[PBEsol] monoclinic Ni2CoFeB4 in Pm: E_form = -0.41 eV atom⁻¹
[PBEsol] Cd2Hg2SeTe3 in P3m1: E_form = -0.26 eV atom⁻¹
[PBEsol] monoclinic Ge4SSe2Te in P2/m: E_form = -0.18 eV atom⁻¹
[HSE06+D3] L12 Pt3Lu in Pm-3m: E_form = -1.20 eV atom⁻¹
[SevenNet-0 (machine-learned potential)] Sn5C4Si in Cm: E_form = 0.68 eV atom⁻¹
[r²SCAN] Pb3SeTe2 in Immm: E_form = -0.55 eV atom⁻¹
[RPBE] cubic Cd4As2I3 in Pa-3: E_form = -0.36 eV atom⁻¹
[r²SCAN] monoclinic ordered Rb1.25K0.75S in Pm: E_form = -1.23 eV atom⁻¹